DFT results

Q: What does DFT-r2SCAN give for Sr2Pd4AuSn3 in P-4m2?
A: The bandgap calculated with spin–orbit coupling (SOC) is 0.00 eV.

Q: What does DFT-HSE06 give for a random solid solution of BaSn0.5Zr0.5(PO4)2 in C2/m?
A: The bandgap calculated with spin–orbit coupling (SOC) is 6.17 eV, the calculated minimum direct band gap is 6.34 eV and the calculated bowing constant of the band gap is -0.45 eV.

Task: estimate the DFT-HSE06 result for PtSi64 in R-3m.
Answer: bandgap calculated with spin–orbit coupling (SOC) 0.82 eV

Task: estimate the DFT-HSE06 result for PdGe64 in R-3m.
Answer: bandgap calculated with spin–orbit coupling (SOC) 0.35 eV

Task: estimate the DFT-r2SCAN result for Ca5Ga2Sb in I4/mcm.
Answer: bandgap calculated with spin–orbit coupling (SOC) 0.00 eV

Task: estimate the DFT-HSE06 result for a random solid solution of ZnGexSi1−xAs2 (x = 0.893) in I-42d.
Answer: bandgap calculated with spin–orbit coupling (SOC) 1.06 eV

Q: What does DFT-r2SCAN give for BaPt2Al in Pmmn?
A: The bandgap calculated with spin–orbit coupling (SOC) is 0.00 eV.

Q: What does DFT-r2SCAN give for Au2Sn3 in P6_3/mmc?
A: The bandgap calculated with spin–orbit coupling (SOC) is 0.00 eV.